First-principles data

We ran r2SCAN meta-GGA on Zn2SiO4 phase III and found that its position of the strongest infrared absorption band is 895 cm-1, its band strength A of the most intense IR absorption is 777 km/mol, its sum of IR intensities is 3950 km/mol and its highest polar LO phonon frequency is 1031 cm-1.
When YF3 [P-3c1] is calculated with r2SCAN meta-GGA, the position of the strongest infrared absorption band is 203 cm-1, the band strength A of the most intense IR absorption is 281 km/mol, the sum of IR intensities is 1295 km/mol and the highest polar LO phonon frequency is 503 cm-1.